Formula & Symmetry & Case & Theory & Remark & Result \\
\hline
BaHfB2O6 & R-3c, rhombohedral & Gd replacing Ba (Gd_Ba) & DFT-HSE06 & 4f levels left out & charge-state transition level (1+/1-) referenced to the VBM 5.23 eV; charge-state transition level (1+/1-) under the CBM 1.36 eV; charge-state transition level (1-/3-) referenced to the VBM 5.91 eV; charge-state transition level (1-/3-) under the CBM 0.68 eV \\
Lu2Ta2O7 (lutetium tantalum oxide) & Fd-3m, cubic & - & DFT-r2SCAN & - & 5d-projected local density of states at the Fermi level per eV per lutetium atom 0.015; 4f-projected local density of states at the Fermi level per eV per lutetium atom 0.00; 5d-projected local density of states at the Fermi level per eV per tantalum atom 0.42; 2p-projected local density of states at the Fermi level per eV per oxygen atom 0.010 \\
Mg6Se5S & P-62m & - & DFT-PBEsol & - & static εr 15.4 \\
Lu2MgFeO6 (lutetium magnesium iron oxide) & P-1, triclinic & - & r²SCAN+U & - & hole effective mass at 5° from [011] 2.8 m_0; hole eff. mass (4° from bc-plane normal) 8.9 m_0; hole effective mass at 4° from [01−1] 28 m_0 \\
Sb4SiSe2S6 & R3m, rhombohedral & - & TPSSh & - & calculated band gap 1.38 eV \\
Ag2TlAsSe4 & I222, orthorhombic & - & r²SCAN+rVV10 & - & 6s-projected local density of states at the Fermi level per eV per thallium atom 0.00; 6p-projected local density of states at the Fermi level per eV per thallium atom 0.012; 4d-projected local density of states at the Fermi level per eV per silver atom 0.005; 4s-projected local density of states at the Fermi level per eV per arsenic atom 0.032; 4p-projected local density of states at the Fermi level per eV per arsenic atom 0.001; 4p-projected local density of states at the Fermi level per eV per selenium atom 0.029 \\
Ag3AsO4 & R3c, rhombohedral & - & DFT-r2SCAN & - & static εr 16.8 \\
BiInTeO6 & P-31c & - & DFT-r2SCAN & - & cell volume per atom 13.8 A^3/atom \\
La-Pd-Pt-Zn compound La2PdPtZn4 & Amm2, orthorhombic & - & DFT-r2SCAN & - & 5d-projected local density of states at the Fermi level per eV per lanthanum atom 0.81; 4f-projected local density of states at the Fermi level per eV per lanthanum atom 0.11; 4d-projected local density of states at the Fermi level per eV per palladium atom 0.12; 5d-projected local density of states at the Fermi level per eV per platinum atom 0.16; 3d-projected local density of states at the Fermi level per eV per zinc atom 0.008 \\
Ti7CaBa31SiN32 & P1, triclinic & - & r²SCANh & - & E_form -1.01 eV per atom \\
In8P4As3Sb & Cm, monoclinic & neutral In vacancy (V_In) (site 6 of 8), 32-site supercell & r²SCAN+D4 & - & calculated largest gap near EF 0.372 eV; calculated energy of the lowest unoccupied state relative to the highest occupied state 0.000 eV \\
CsVO5Se & P2_1, monoclinic & (001) slab, terminated by O over Se and O, from the bulk band edges & DFT-r2SCAN & - & surface electron affinity (EA) 4.07 eV \\
Ba2ThPuS6 (barium thorium plutonium sulfide) & P2_1/c, monoclinic & - & DFT-HSE06 & - & calculated smallest direct gap 2.01 eV \\
ZnTe & P3m1 & - & DFT-PBEsol & - & lowest zone-center optical phonon frequency (negative if imaginary) 20.47 1/cm \\
Sm3WO9B & P6_3, hexagonal & - & DFT-r2SCAN & - & r.m.s. amplitude of thermal vibration of O along the c-axis at T = 298 K 0.084 angstrom; root-mean-square displacement of oxygen perpendicular to the c axis at 298 K 0.085 angstrom \\
Ti-Nb-V-W compound TiNbVW & F-43m, cubic & - & DFT-r2SCAN & - & DOS at EF with SOC 0.88 per eV per atom; cohesive energy including spin-orbit coupling 5.79 eV per atom \\
ZrTi2Co9 & R-3m & - & DFT-r2SCAN & - & Drude plasma energy ħΩ_p 2.79 eV; rms Fermi velocity ⟨v_F²⟩^(1/2) 1.91 ×10⁵ m/s; ρ0λ product 14.8 ×10⁻¹⁶ Ω m²; smallest intraband plasma frequency 2.70 eV; maximum plasma frequency 2.94 eV; resistivity scaling figure of merit ρλ for the best axis 14.3 ×10⁻¹⁶ Ω m² \\
Ca2GeTe3 & Immm, orthorhombic & - & r²SCAN+rVV10 & - & calcium electric field gradient (Vzz) -0.53 ×10²¹ V/m²; ηQ(Ca) 0.42; absolute value of the nuclear quadrupole coupling constant of calcium 0.524 MHz; maximum calcium nuclear quadrupole resonance (NQR) frequency 0.110 MHz; germanium electric field gradient (Vzz) -0.50 ×10²¹ V/m²; ηQ(Ge) 0.91 \\
Ca2AcBiO6 & R3 & - & r²SCAN shifted to the HSE06 gap & - & direct optical absorption onset E_onset at 1 μm⁻¹ 3.79 eV; calculated energy difference ΔE (absorption onset minus band gap) 0.49 eV; direct optical absorption onset E_onset at 10 μm⁻¹ 3.86 eV; linear absorption coefficient (direct transitions, 589 nm) 0.00 per μm; maximum theoretical PV efficiency for a 0.5-micrometer-thick absorber (direct absorption only) 0.2 % \\
Mg-Ag-Ga compound Mg3Ag4Ga & Immm, orthorhombic & - & DFT-r2SCAN & - & E_form -0.14 eV per atom \\
C18H32O22Y2 & P-1, triclinic & - & r²SCAN+rVV10 & - & Pugh's ratio B/G 2.41; longitudinal sound velocity 4.66 km s⁻¹; transverse wave speed cT 2.41 km s⁻¹; average speed of sound 2.70 km s⁻¹; Debye temperature (ΘD) 378 K; glass limit of κ_lat 1.2 W/(m K) \\
eta-Hf3N2 & R-3m, rhombohedral & Y as a dilute alloying solute & DFT-r2SCAN & - & enthalpy of dissolution per Y atom -0.13 eV; ΔH_sol(Y) at saturation 0.24 eV; misfit volume of Y 5.2 Å3 \\
Y2CoS2O14Te2 & P-1, triclinic & - & r²SCAN+U shifted to the HSE06 gap & - & long-wavelength refractive index 1.82; clamped-ion dielectric permittivity ε(∞) 3.29; refractive index at a wavelength of 589 nm 1.84; optical anisotropy Δn in the long-wavelength limit 0.084; optical anisotropy Δn (589 nm) 0.093; νd 43 \\
La2PbI2 & R-3m & - & PET-OMat-S+D3(BJ) (machine-learned potential) & - & lowest zone-center optical phonon frequency (negative if imaginary) 52.60 1/cm \\